formula & space group & case & functional & remark & result \\
\hline
KSnO(PO4) & Pna21 & Al on Sn's site, site 4a at 0.25 0.75 0.8 & r²SCAN with HSE06 band edges & - & zero-phonon line for electron capture in charge state 0 3.64 eV; relaxation energy E$_{rel}$ (electron capture, initial charge 0) 0.88 eV; mean phonon energy ħω for electron capture at q = 0 75 meV; lower bound on the Huang–Rhys factor S for electron capture in charge state 0 11.8; classical barrier height E$_{b}$ for radiationless electron capture at defect charge 0 2.14 eV; vertical emission energy for radiative electron capture by the 0 state 2.75 eV \\
CuInGaO$_{4}$ & P2$_{1}$/m, monoclinic & - & HSE06 & - & theoretical E$_{gap}$ 2.43 eV \\
SrCuAu$_{11}$ & C2/m, monoclinic & - & r²SCAN & - & Fermi-level density of states g(E$_{F}$) in the presence of SOC 0.26 per eV per atom \\
BaNiO2 & Cmcm & La on the Ba site (La(Ba)) & DD-RSH-CAM & - & trap level E$_{t}$ − E$_{v}$ (+/0) 1.76 eV; trap depth E$_{c}$ − E$_{t}$ (+/0) 2.80 eV \\
Pt$_{3}$Cu$_{4}$ & R$\bar{3}$, rhombohedral & - & r²SCAN & - & imaginary part of the interband dielectric function at 3 eV 10; imaginary part of the interband dielectric function at 5 eV 4.8 \\
Ca$_{3}$NiMnO$_{6}$ & R$\bar{3}$c, rhombohedral & - & r²SCAN+U & - & paramagnetic Curie–Weiss temperature -64 K \\
SrSn$_{2}$Se$_{3}$ & Immm, orthorhombic & -1.2% [010] uniaxial strain & LDA & - & theoretical E$_{gap}$ 0.59 eV \\
Ba$_{2}$NiAs$_{2}$ & Pbam, orthorhombic & - & r²SCAN & - & atomic volume 30.1 Å³ per atom \\
W$_{2}$IrPt & Pmm2, orthorhombic & - & r²SCAN & - & imaginary part of the interband dielectric function at 3 eV 28; imaginary part of the interband dielectric function at 5 eV 17 \\
Co$_{7}$Rh & Imm2, orthorhombic & - & PBEsol+DMFT & - & largest paramagnetic-state d-shell local moment at long times 0.727 μB; instantaneous d-shell moment (maximum over sites) 1.613 μB; m*/m$_{band}$ 2.037 \\
Ti$_{2}$Pd$_{2}$AlSb & I$\bar{4}$2d, tetragonal & v$_\text{Ti}$ center & r²SCAN with HSE06 band edges & further charges may be stable & trap level E$_{t}$ − E$_{v}$ (3−/4−) 0.75 eV; trap depth E$_{c}$ − E$_{t}$ (3−/4−) 0.11 eV \\
Pt$_{4}$Ag$_{2}$Au$_{5}$ & P$\bar{1}$, triclinic & - & r²SCAN & - & Ag-site V$_{zz}$ -3.32 ×10²¹ V/m²; asymmetry parameter of the electric field gradient at Ag 0.75 \\
Sr$_{2}$CaPd$_{6}$Pt$_{3}$ & R$\bar{3}$m, rhombohedral & - & r²SCAN & - & ρλ along the worst axis 24.3 ×10⁻¹⁶ Ω m² \\
ZrSi$_{2}$O$_{6}$ & C2/c, monoclinic & v$_\text{Si}$ center, at the allowed chemical potentials that minimize its formation energy & r²SCAN with HSE06 band edges & further charges may be stable & ΔH$_{f}$ (E$_{F}$ = E$_{VBM}$ + E$_{g}$/2) 5.63 eV \\
BaCuCrSe$_{3}$ & P2$_{1}$/m, monoclinic & - & r²SCAN & without LO-TO splitting & ω$_{max}$(Γ) 253 cm-1 \\
YP$_{5}$ & P2$_{1}$/m, monoclinic & - & derived from r²SCAN and from AFQMC on cohesion (with the RPA's size correction) & - & volume-normalised AFQMC cohesive energy 0.2108 eV/Å³ \\